DFT results

DFT-r2SCAN predicts that trigonal Sc₂Pd₃Sn (P-3m1) has a permittivity at 633 nm (ε1) of -1.3 and a permittivity at 633 nm (ε2) of 10.

r²SCAN+rVV10 predicts that orthorhombic NiC₆N₂H₄Br₂ (Pmc2₁) has a mean Bader charge (Ni) of 1.10 e, a mean Bader charge (C) of 0.36 e, a mean Bader charge (N) of -1.32 e, a mean Bader charge (H) of 0.12 e and a mean Bader charge (Br) of -0.57 e.

DFT-r2SCAN predicts that hexagonal Nb₂Ta₂AlGa (P-6m2) (superlattice period 1 + 1) has a density of states within about 0.4 eV of the Fermi level of 0.675 states/eV per atom.

HISS predicts that rhombohedral MnHfBr₆ (R-3) has a calculated band gap of 4.18 eV.